Calculated properties

At the r2SCAN+rVV10 level, thiospinel MgCr$_2$S$_4$ shows a unit cell volume (Z = 8) of 1045 Å³.
According to PET-OMat-S (machine-learned potential), Ta$_6$GaSn (space group P$\bar{6}$m2) has a conventional cell volume of 146.5 Å³ and a number of formula units Z of 1.